Simulation summary

r²SCAN run on MnSn2 [I4/mcm] finished: relative increase in magnetic moments upon 1% volume expansion = 0.84 %